Simulation summary

crystal  symmetry  method  remark  result
cubic AlIrNbTi  F-43m, #216  optB88-vdW  not the ground state; without LO-TO splitting  maximum zone-center phonon frequency (no LO-TO splitting) 297 1/cm
CoB (110) [Pnma]/SrHBr (001) [P4/nmm] interface  -  r2SCAN+rVV10  -  shortest nearest-neighbor distance across the interface 2.46 Å; interface dipole 0.71 eV